Simulation summary

When MoTiSi₂ (space group Pmm2, no. 25) is calculated with GGA-PBEsol, the lowest optical phonon at the zone centre (negative if imaginary) is 182.6 cm⁻¹, the electron-phonon coupling constant λ is 0.412 and the electrons' mean free path at 300 K is 6.842 nm.

When ordered BePbP₁.₅Sb₀.₅ (space group C2, no. 5) (on the lattice of Be2Sn2P3Sb) is calculated with r²SCAN, the lowest optical phonon at the zone centre (negative if imaginary) is 61.01 cm⁻¹.

When PtCuAl2 (space group P-6m2) is calculated with HSE06, the lowest optical phonon at the zone centre (negative if imaginary) is 82.59 cm⁻¹.

When PtInF6 (space group C2/m) is calculated with optB88-vdW, the lowest optical phonon at the zone centre (negative if imaginary) is 78.44 cm⁻¹.

We ran HSE06 on AlZnAu₂Mg (space group P3m1, no. 156) and found that its lowest optical phonon at the zone centre (negative if imaginary) is 71.66 cm⁻¹.

We ran AM05 on ordered AlP₀.₂₅As₀.₇₅ (space group Pmm2, no. 25) and found that its lowest optical phonon at the zone centre (negative if imaginary) is 85.80 cm⁻¹.

When ordered In₀.₈Ga₀.₂P₀.₆As₀.₄ (space group R3m, no. 160) (+3% uniaxial strain along [11-20], other dimensions held) is calculated with MACE-MPA-0 (machine-learned potential), the lowest optical phonon at the zone centre (negative if imaginary) is 34.63 cm⁻¹.

We ran PET-OMAD-S (machine-learned potential) on MgCu4Sn (space group F-43m) (+2% biaxial strain in the (001) plane, other dimensions held) and found that its lowest optical phonon at the zone centre (negative if imaginary) is 62.69 cm⁻¹.